First-principles data

formula; space group; functional; result
CaMgAl; Imma; r2SCAN; "cell volume V 291.6 Å³; number of atoms in the cell 12"
Sr3AlO; Pm-3m; LDA; "cell volume V (5 atoms) 128.7 Å³; volume per atom 25.73 Å³"
YRu2Cd3; P6/mmm; PBEsol; "conventional cell volume (6 atoms) 116.4 Å³; volume per atom 19.40 Å³"
Rh2ZrSn; I4/mmm; r2SCAN; "conventional cell volume (Z = 2) 135.4 Å³; volume per atom 16.93 Å³"
CoPt2Si6; I4/mmm; SevenNet-l3i5 (machine-learned potential); unit cell volume (18 atoms) 266.8 Å³
W2Co3Al; Cmmm; PBEsol; "volume of the unit cell (Z = 2) 147.3 Å³; volume per atom 12.27 Å³"
Ba4N2HBr; R-3m; r2SCAN+D3(BJ)-ATM; "volume of the unit cell (hexagonal axes) 630.5 Å³; number of formula units Z 3"
Zr3Sn; Pm-3m; r2SCAN; "unit cell volume 89.20 Å³; number of atoms in the cell 4"
Si2Se; Cmcm; rev-vdW-DF2; unit cell volume (12 atoms) 274.7 Å³
CuAmF6; Fm-3m; r2SCAN; "unit-cell volume 566.7 Å³; number of atoms in the cell 32"
Li9BiSb2; Immm; PBEsol; cell volume V (Z = 2) 420.0 Å³
ScNb2B4; Immm; PBEsol; "cell volume V 147.5 Å³; number of formula units Z 2"